First-principles data

[r²SCAN+D3(BJ)] C4H4GaI3N2 (P-1), at a pressure of 4 GPa: distance from nitrogen to the furthest atom in its first coordination sphere = 1.333 Å, ΔV/V_0 = -18.95 %
[rev-vdW-DF2] N (C2/c), +2% uniaxial strain along [001]: distance from nitrogen to the furthest atom in its first coordination sphere = 1.108 Å, average lateral strain = -0.871 %
[r²SCAN] B2NP (Pmn21): distance from nitrogen to the furthest atom in its first coordination sphere = 1.723 Å